Computed values

Compound & Method & Remark & Result \\
\hline
Ir(001) bonded to tetragonal zirconia-type HfO$_{2}$(101) & r²SCAN+rVV10 & this method failed a lab check: a work of adhesion's change between two substrates & work of interfacial separation per unit area 1.79 J m-2; W$_{ad}$ (capped at 2γ_metal) 1.79 J m-2; equilibrium contact angle 120 deg \\
NiAs-type RhTe(10-10) on top of tetragonal MoO$_{2}$(101) & r²SCAN+rVV10 & - & interface separation energy 0.75 J m-2; minimum atom–atom distance between film and substrate 2.75 Å \\
hexagonal TlInS$_{2}$(0001) on top of tetragonal BaTiO$_{3}$(100) & r²SCAN+rVV10 & - & interface separation energy 0.289 J m-2; minimum atom–atom distance between film and substrate 2.91 Å; dipole potential step across the interface -0.0672 eV \\
Ta(110) bonded to Ti-terminated CaTiO$_{3}$(010) & r²SCAN+rVV10 & this method failed a lab check: a work of adhesion's change between two substrates & work of interfacial separation per unit area 2.70 J m-2; W$_{ad}$ (capped at 2γ_metal) 2.70 J m-2; equilibrium contact angle 93.2 deg \\
cubic BP(111)B on top of cubic CaF$_{2}$(111) & r²SCAN+rVV10 & - & interface separation energy 0.385 J m-2; minimum atom–atom distance between film and substrate 1.49 Å; dipole potential step across the interface 2.04 eV \\
cubic PbTe(100) on top of tetragonal BaHfN$_{2}$(001) & r²SCAN+rVV10 & - & interface separation energy 0.622 J m-2; minimum atom–atom distance between film and substrate 2.24 Å; dipole potential step across the interface 1.78 eV \\
trigonal MgBr$_{2}$(0001) on top of hexagonal ZnO(0001)A & r²SCAN+rVV10 & - & interface separation energy 0.533 J m-2; minimum atom–atom distance between film and substrate 1.94 Å; dipole potential step across the interface 0.958 eV \\
P-3m1 Zr5Te6(10-11) on I4/mmm Ba2ZrO4(001) & r²SCAN+rVV10 & this method failed a lab check: work of separation & interface separation energy 0.61 J m-2 \\
Na(110) bonded to Mo$_{2}$C(111) & r²SCAN+rVV10 & - & work of interfacial separation per unit area 1.49 J m-2; W$_{ad}$ (capped at 2γ_metal) 0.53 J m-2; equilibrium contact angle 0 deg; vertical distance across the interface 1.70 Å \\
monoclinic CoGe(001) on top of cubic ErSb(100) & r²SCAN+rVV10 & - & interface separation energy 2.02 J m-2; minimum atom–atom distance between film and substrate 2.39 Å; Φ(CoGe) − Φ(ErSb) 0.11 eV \\
tetragonal Ca$_{4}$As$_{2}$O(001) on top of tetragonal InGaSb$_{2}$(001) [zincblende (100)] & r²SCAN+rVV10 & - & interface separation energy 0.89 J m-2; minimum atom–atom distance between film and substrate 2.74 Å; dipole potential step across the interface -1.34 eV \\
R-3m NaInSe2(10-14) on Pm-3m BaSnO3(100) & r²SCAN+rVV10 & - & interface separation energy 1.33 J m-2; minimum atom–atom distance between film and substrate 2.42 Å; dipole potential step across the interface -0.420 eV \\
tetragonal Ba$_{3}$TiS$_{5}$(001) on top of tetragonal AgAlSe$_{2}$(101) & r²SCAN+rVV10 & - & interface separation energy 0.71 J m-2; minimum atom–atom distance between film and substrate 2.16 Å; dipole potential step across the interface -1.84 eV \\
orthorhombic AlGaN$_{2}$(110) [wurtzite (10-10)] on top of zircon-type YVO$_{4}$(110), lattice match 2 & r²SCAN+rVV10 & - & interface separation energy 1.61 J m-2; minimum atom–atom distance between film and substrate 1.80 Å; dipole potential step across the interface 0.354 eV \\
orthorhombic PtGe(001) on top of cubic FeS$_{2}$(100) & r²SCAN+rVV10 & this method failed a lab check: work of separation & interface separation energy 1.35 J m-2 \\
orthorhombic Sr$_{2}$PdO$_{3}$(101) on top of monoclinic Gd$_{3}$BiO$_{3}$(001) & r²SCAN+rVV10 & - & interface separation energy 2.34 J m-2; minimum atom–atom distance between film and substrate 2.24 Å; dipole potential step across the interface -1.39 eV \\
I41/amd Mo2N(001) on Fm-3m HfO2(111) & r²SCAN+rVV10 & this method failed a lab check: work of separation & interface separation energy 1.86 J m-2 \\
fcc Au(111) on top of MoSi2-type TaNi$_{2}$(110) & r²SCAN+rVV10 & - & interface separation energy 3.41 J m-2; minimum atom–atom distance between film and substrate 2.55 Å; Φ(Au) − Φ(TaNi$_{2}$) 0.337 eV \\
I4/mmm In(101) on R-3m RbYS2(10-14) & r²SCAN+rVV10 & this method failed a lab check: work of separation & interface separation energy 0.523 J m-2 \\
monoclinic ScAl$_{3}$N$_{4}$(010) [wurtzite (11-20)] on top of hexagonal WSe$_{2}$(0001) & r²SCAN+rVV10 & - & interface separation energy 0.41 J m-2; minimum atom–atom distance between film and substrate 3.00 Å; dipole potential step across the interface -0.07 eV \\
Sn(100) bonded to TiN(001) & r²SCAN+rVV10 & - & work of interfacial separation per unit area 1.03 J m-2; W$_{ad}$ (capped at 2γ_metal) 1.03 J m-2; equilibrium contact angle 43.3 deg; vertical distance across the interface 2.87 Å \\
P-3m1 MgBr2(0001) on P-4m2 HgCdTe2(100) [zincblende (110)], fit 4 & r²SCAN+rVV10 & - & interface separation energy 0.147 J m-2; minimum atom–atom distance between film and substrate 3.82 Å; dipole potential step across the interface -0.0575 eV \\
Pm-3m SrMnO3(100) on I4/mmm Ba4As2O(001) & r²SCAN+rVV10 & - & interface separation energy 1.93 J m-2; minimum atom–atom distance between film and substrate 2.56 Å; dipole potential step across the interface 2.57 eV \\
orthorhombic CaAg(001) on top of TaN(10-10) [P-6m2] & r²SCAN+rVV10 & - & interface separation energy 1.84 J m-2; minimum atom–atom distance between film and substrate 2.26 Å; Φ(CaAg) − Φ(TaN) -2.28 eV \\
Pa-3 MgSe2(110) on P42/nmc ZrO2(100) & r²SCAN+rVV10 & - & interface separation energy 1.04 J m-2; minimum atom–atom distance between film and substrate 1.98 Å; dipole potential step across the interface 1.67 eV \\
C2/m CuAl(001) on P4/nmm SrHCl(001) & r²SCAN+rVV10 & this method failed a lab check: work of separation & interface separation energy 0.45 J m-2 \\
hexagonal MgB$_{2}$(10-11) on top of cubic TaN(100) & r²SCAN+rVV10 & - & interface separation energy 2.30 J m-2; minimum atom–atom distance between film and substrate 2.24 Å; Φ(MgB$_{2}$) − Φ(TaN) 0.510 eV \\
P42/mnm TiO2(110) on I41/amd HfSiO4(100) & r²SCAN+rVV10 & - & interface separation energy 0.767 J m-2; minimum atom–atom distance between film and substrate 2.08 Å; dipole potential step across the interface 0.484 eV \\
CuPd(110) bonded to Pt$_{2}$Si(112) & r²SCAN+rVV10 & - & work of interfacial separation per unit area 3.45 J m-2; W$_{ad}$ (capped at 2γ_metal) 3.45 J m-2; equilibrium contact angle 40 deg; vertical distance across the interface 2.12 Å \\
cubic SrTiO$_{3}$(110) on top of mullite-type Bi$_{2}$Al$_{4}$O$_{9}$(010) & r²SCAN+rVV10 & - & interface separation energy 0.353 J m-2; minimum atom–atom distance between film and substrate 2.71 Å; dipole potential step across the interface -0.187 eV \\
P-4m2 Ga2AsP(100) [zincblende (110)] on I-42d CuInS2(110) & r²SCAN+rVV10 & - & interface separation energy 1.66 J m-2; minimum atom–atom distance between film and substrate 2.24 Å; dipole potential step across the interface -0.0508 eV \\
Cr(110) bonded to BeO(10−10) & r²SCAN+rVV10 & this method failed a lab check: a work of adhesion's change between two substrates & work of interfacial separation per unit area 1.38 J m-2; W$_{ad}$ (capped at 2γ_metal) 1.38 J m-2; equilibrium contact angle 124 deg \\